PET-MAD-S 1.6 (machine-learned potential) gives Ga$_3$PdSc$_2$ in P3m1, No. 156 an elastic constant C44 of 57.07 GPa, a Poisson's ratio (Hill average) of 0.280, a longitudinal speed of sound in a polycrystal of 4.909 km/s, a transverse speed of sound in a polycrystal of 2.714 km/s and an elastic Debye temperature of 343.5 K.
r²SCAN predicts that Co$_2$Pt in Immm, No. 71 has a site moments (Co) of 2.09 μB and a site moments (Pt) of 0.41 μB.
PBEsol gives EuO$_6$SrTi$_2$ in I$\bar{4}$2m, No. 121 a volume of 11.7 Å³/atom.
r²SCAN gives Nb$_3$Sn$_2$Ti$_3$ in R32, No. 155 a quadrupole coupling size (Nb) of 58.3 MHz, a highest NQR line (Nb) of 9.72 MHz, a field gradient Vzz (Sn) of 0.16 ×10²¹ V/m² and a field gradient's asymmetry (Sn) of 0.00.
r2SCAN+U predicts that CrGa$_2$O$_6$V in R3, No. 146 has a gap slope with pressure of -4.4 meV/GPa, a calculated gap slope with log volume of 1.01 eV, a calculated least direct gap slope with log volume of 0.67 eV, a log moment slope with log volume of 0.14 and a hydrostatic bulk modulus of 228 GPa.
r²SCAN predicts that La3Rh2Ge7 in Cmmm has an electrons per atom (filled shells, La 5d) of 2.2, a band centre from the Fermi level (filled shells, La 5d) of -2.77 eV, an electrons per atom (filled shells, La 4f) of 0.2, a band centre from the Fermi level (filled shells, La 4f) of -1.58 eV, an electrons per atom (filled shells, Rh 4d) of 8.3 and a band centre from the Fermi level (filled shells, Rh 4d) of -2.98 eV.
r2SCAN+U predicts that Bi5CoFe4O15 in P1 has an elastic constant (C45) of -1.9 GPa, an elastic constant (C46) of -3.6 GPa and an elastic constant (C56) of -24.0 GPa.
r²SCAN gives In$_5$La$_3$Ni in P$\bar{6}$2m, No. 189 an interband ε2 (3 eV) of 11 and an interband ε2 (5 eV) of 8.0.